DFT results

Calculations on the (111) surface of FeCoB in Fmmm (ending in Co over B) with r2SCAN meta-GGA yield an outer atoms move out from slab middle (Co) of -0.10 Å.
Calculations on a (010)-oriented surface of GaMnLa₂O₆ in P2₁/c, No. 14 (terminated by 2 O, with La beneath) with r2SCAN+U yield an outer atoms move out from slab middle (O) of -0.24 Å.
With r2SCAN+rVV10, we obtain for a (0001)-oriented surface of As₂Te₂Se in R3̄m, No. 166 (Te-terminated, with As beneath) an outer atoms move out from slab middle (Te) of -0.02 Å.
Calculations on a (010)-oriented surface of potassium metaarsenate in P2₁2₁2₁, No. 19 (O-terminated, with O beneath) with r2SCAN meta-GGA yield an outer atoms move out from slab middle (O) of -0.31 Å.
With r2SCAN+rVV10, we obtain for a (103)-oriented surface of Mg₂BaSb₂ in I4/mmm, No. 139 (Mg-terminated, with Sb beneath) an outer atoms move out from slab middle (Mg) of -0.07 Å.
With r2SCAN+rVV10, we obtain for a (011)-oriented surface of C₈H₈Cu₂N₈ in P2₁/c, No. 14 (terminated by Cu (out of Cu₂C₂N), with C, N, N₂H, H, CuC₂N (out of Cu₂C₂N) and N beneath) an outer atoms move out from slab middle (Cu) of -0.35 Å.
With r2SCAN meta-GGA, we obtain for the (110) surface of B2 TaRu in Pm-3m (ending in TaRu over TaRu) an outer atoms move out from slab middle (Ta) of 0.05 Å and an outer atoms move out from slab middle (Ru) of -0.19 Å.
Calculations on a (001)-oriented surface of PtYGe in Pnma, No. 62 (PtGe-terminated, with Y beneath) with r2SCAN meta-GGA yield an outer atoms move out from slab middle (Ge) of 0.02 Å and an outer atoms move out from slab middle (Pt) of -0.30 Å.
Calculations on a (100)-oriented surface of ruthenium arsenide in Pnma, No. 62 (terminated by half a layer of Ru, with As beneath) with r2SCAN meta-GGA yield an outer atoms move out from slab middle (Ru) of -0.18 Å.
Calculations on a (001)-oriented surface of yttrium oxyorthogermanate in C2/c, No. 15 (Y-terminated, with O beneath) with r2SCAN meta-GGA yield an outer atoms move out from slab middle (Y) of -0.43 Å.
Calculations on a (0001)-oriented surface of NiMgO₃ in R3̄, No. 148 (Mg-terminated, with 3 O beneath) with r2SCAN+U yield an outer atoms move out from slab middle (Mg) of -1.01 Å.
Calculations on the (01-12) surface of Ca2MnIr3 in R-3m (ending in half a plane of MnIr over Ca) with r2SCAN meta-GGA yield an outer atoms move out from slab middle (Mn) of -0.11 Å and an outer atoms move out from slab middle (Ir) of -0.28 Å.
With r2SCAN meta-GGA, we obtain for the (111) surface of Heusler ScPd2In in Fm-3m (ending in half a plane of In over Pd) an outer atoms move out from slab middle (In) of -0.11 Å.
Calculations on the (100) surface of Sm2SCl4 in C2/c (ending in Cl over Sm) with r2SCAN meta-GGA yield an outer atoms move out from slab middle (Cl) of 0.08 Å.
Calculations on a (111)-oriented surface of B2 AlOs (terminated by half a layer of Os, with Al beneath) with r2SCAN meta-GGA yield an outer atoms move out from slab middle (Os) of -0.54 Å.
With r2SCAN meta-GGA, we obtain for a (010)-oriented surface of Fe₂Hf₃Si₃ in Cmcm, No. 63 (terminated by 2 Hf, with 2 Si beneath) an outer atoms move out from slab middle (Hf) of -0.22 Å.